{"compound": "Hf2VMo2", "space_group": "R-3m", "method": "DFT (PBEsol)", "volume of the conventional unit cell (hexagonal axes, Z = 3) [Å³]": 252.5}
{"compound": "AlSr2S3", "space_group": "P2/c, monoclinic", "method": "DFT (r2SCAN)", "cell volume (72 atoms) [Å³]": 1932}